Simulation summary

With r2SCAN+U, we obtain for Cr2 Nb4 O13 [C2/m] a unit cell volume of 575.7 Å³, a number of atoms in the cell of 38 and a volume per atom of 15.15 Å³.
With PBE+D3(BJ), we obtain for Al4 S1 Se3 [P3m1] a unit cell volume (16 atoms) of 379.7 Å³.
Calculations on HgZnSeTe [R3m] with SevenNet-l3i5+D3(BJ) (machine-learned potential) yield a unit cell volume (hexagonal axes) of 692.5 Å³ and a number of formula units Z of 6.
Calculations on Br4 Cl2 Cs2 V1 [Fmmm] with r2SCAN+U+rVV10 yield a conventional cell volume (Z = 4) of 1140 Å³.